[r²SCAN+rVV10] Al₂CaBa₂As₄ [C2/m]: slope of Eg versus pressure = -41.0 meV/GPa, theoretical bandgap volume deformation potential αV = 1.93 eV, theoretical change in the smallest direct energy gap per unit volumetric strain = 1.92 eV, inverse volume compressibility = 47.1 GPa
[r²SCAN+rVV10] In2Se5 [Cc]: slope of Eg versus pressure = 15.6 meV/GPa, theoretical bandgap volume deformation potential αV = -0.32 eV, theoretical change in the smallest direct energy gap per unit volumetric strain = 0.18 eV, inverse volume compressibility = 20.4 GPa
[DFT (r2SCAN)] PdGd₂BaO₅ [P4/mbm]: slope of Eg versus pressure = 20.2 meV/GPa, theoretical bandgap volume deformation potential αV = -2.85 eV, theoretical change in the smallest direct energy gap per unit volumetric strain = -2.95 eV, logarithmic derivative of the magnetic moment with respect to volume = 0.02, inverse volume compressibility = 141 GPa
[DFT (r2SCAN)] monoclinic potassium chlorate(V): slope of Eg versus pressure = -49.5 meV/GPa, theoretical bandgap volume deformation potential αV = 0.89 eV, theoretical change in the smallest direct energy gap per unit volumetric strain = 0.88 eV, inverse volume compressibility = 18.0 GPa